DFT results

1. diamond cubic Si [Fd-3m]: DFT-PBE cell volume 165.9 Å³, number of atoms in the cell 8